Calculated properties

orthorhombic Ga$_3$CaBa in Cmcm, orthorhombic; r²SCAN; interband ε2 (0.5 eV) 30; interband ε2 (0.75 eV) 17; interband ε2 (1 eV) 22; interband ε2 (1.25 eV) 19; interband ε2 (1.5 eV) 17; interband ε2 (2 eV) 15
monoclinic Ir$_2$RuCa$_4$ in C2/m, monoclinic; r²SCAN; interband ε2 (3 eV) 12; interband ε2 (5 eV) 6.4
hexagonal ZnPdPr in P-62m, hexagonal; r²SCAN; interband ε2 (3 eV) 10; interband ε2 (5 eV) 5.7
Ti4CN3 in Pm-3m; r²SCAN; interband ε2 (3 eV) 6.3; interband ε2 (5 eV) 10
tetragonal Ga$_2$In$_9$Mg in P4/mmm, tetragonal; r²SCAN; interband ε2 (0.5 eV) 241; interband ε2 (0.75 eV) 116; interband ε2 (1 eV) 65; interband ε2 (1.25 eV) 52; interband ε2 (1.5 eV) 33; interband ε2 (2 eV) 15
monoclinic Ru$_3$Sc$_2$Si$_4$ in C2/c, monoclinic; r²SCAN; interband ε2 (3 eV) 18; interband ε2 (5 eV) 10
hexagonal Pd$_5$Sc in P-62m, hexagonal; r²SCAN; interband ε2 (3 eV) 13; interband ε2 (5 eV) 7.4
orthorhombic AlGaMg in Pnma, orthorhombic; r²SCAN; interband ε2 (3 eV) 19; interband ε2 (5 eV) 3.2
HfFe4Cu in F-43m; r²SCAN; interband ε2 (3 eV) 13; interband ε2 (5 eV) 8.9
tetragonal Al$_4$Ag$_4$Ba in P4$_2$/nmc, tetragonal; r²SCAN; interband ε2 (3 eV) 13; interband ε2 (5 eV) 3.6
tetragonal NiFeV$_2$ in P4/mmm, tetragonal; r²SCAN; interband ε2 (3 eV) 19; interband ε2 (5 eV) 10
orthorhombic Ir$_2$Ti in Cmmm, orthorhombic; r²SCAN; interband ε2 (3 eV) 32; interband ε2 (5 eV) 11
monoclinic Sn$_7$Au$_2$Ni$_4$ in C2/m, monoclinic; r²SCAN; interband ε2 (0.5 eV) 79; interband ε2 (0.75 eV) 47; interband ε2 (1 eV) 33; interband ε2 (1.25 eV) 31; interband ε2 (1.5 eV) 28; interband ε2 (2 eV) 24
orthorhombic Y$_3$SiSe$_2$ in Immm, orthorhombic; r²SCAN; interband ε2 (3 eV) 7.5; interband ε2 (5 eV) 7.0
rhombohedral Ga$_4$Pd$_2$RuCa in R-3m, rhombohedral; r²SCAN; interband ε2 (3 eV) 9.1; interband ε2 (5 eV) 7.3
orthorhombic AlNi$_3$Y$_4$ in Pmm2, orthorhombic; r²SCAN; interband ε2 (3 eV) 9.6; interband ε2 (5 eV) 4.9
monoclinic Y$_6$N$_3$SeS$_2$ in C2/m, monoclinic; r²SCAN; interband ε2 (0.5 eV) 1.2; interband ε2 (0.75 eV) 3.9; interband ε2 (1 eV) 10; interband ε2 (1.25 eV) 5.0; interband ε2 (1.5 eV) 9.7; interband ε2 (2 eV) 3.9
tetragonal Sn$_2$Ni$_2$Ca in I4/mmm, tetragonal; r²SCAN; interband ε2 (3 eV) 11; interband ε2 (5 eV) 6.8
hexagonal Hf$_6$Si$_2$P in P-62m, hexagonal; r²SCAN; interband ε2 (3 eV) 11; interband ε2 (5 eV) 9.4
orthorhombic InZn$_2$Pd$_5$ in Pbam, orthorhombic; r²SCAN; interband ε2 (3 eV) 8.8; interband ε2 (5 eV) 5.4
rhombohedral Ga$_4$Ir$_2$NiCa in R-3m, rhombohedral; r²SCAN; interband ε2 (0.5 eV) 51; interband ε2 (0.75 eV) 33; interband ε2 (1 eV) 23; interband ε2 (1.25 eV) 24; interband ε2 (1.5 eV) 19; interband ε2 (2 eV) 18
monoclinic Ag$_5$AtF$_4$ in C2/m, monoclinic; r²SCAN; interband ε2 (0.5 eV) 1.9; interband ε2 (0.75 eV) 1.2; interband ε2 (1 eV) 1.1; interband ε2 (1.25 eV) 1.5; interband ε2 (1.5 eV) 1.4; interband ε2 (2 eV) 1.8
monoclinic Zn$_{11}$PtZr in C2/m, monoclinic; r²SCAN; interband ε2 (0.5 eV) 79; interband ε2 (0.75 eV) 65; interband ε2 (1 eV) 44; interband ε2 (1.25 eV) 32; interband ε2 (1.5 eV) 24; interband ε2 (2 eV) 19
orthorhombic GaPt$_2$Sr$_2$ in Immm, orthorhombic; r²SCAN; interband ε2 (0.5 eV) 64; interband ε2 (0.75 eV) 40; interband ε2 (1 eV) 23; interband ε2 (1.25 eV) 17; interband ε2 (1.5 eV) 14; interband ε2 (2 eV) 8.6
orthorhombic Cu$_2$Pd$_8$S in Immm, orthorhombic; r²SCAN; interband ε2 (3 eV) 12; interband ε2 (5 eV) 5.4
rhombohedral ZnLaAsN in R3m, rhombohedral; r²SCAN; interband ε2 (3 eV) 0.14; interband ε2 (5 eV) 13
NiAuSb2 in P-3m1; r²SCAN; interband ε2 (0.5 eV) 46; interband ε2 (0.75 eV) 48; interband ε2 (1 eV) 43; interband ε2 (1.25 eV) 47; interband ε2 (1.5 eV) 35; interband ε2 (2 eV) 23
Sc2SnP in Cmcm; r²SCAN; interband ε2 (0.5 eV) 26; interband ε2 (0.75 eV) 16; interband ε2 (1 eV) 11; interband ε2 (1.25 eV) 13; interband ε2 (1.5 eV) 12; interband ε2 (2 eV) 15
monoclinic In$_5$Ag$_4$ in C2/m, monoclinic; r²SCAN; interband ε2 (0.5 eV) 121; interband ε2 (0.75 eV) 87; interband ε2 (1 eV) 59; interband ε2 (1.25 eV) 41; interband ε2 (1.5 eV) 31; interband ε2 (2 eV) 21
Zr5TaRu4 in P4/mmm; r²SCAN; interband ε2 (3 eV) 18; interband ε2 (5 eV) 14
tetragonal SnTi$_2$ZrC in P4/mmm, tetragonal; r²SCAN; interband ε2 (3 eV) 17; interband ε2 (5 eV) 11
CaLa2P2 in P4/mbm; r2SCAN+rVV10; interband ε2 (3 eV) 11; interband ε2 (5 eV) 6.4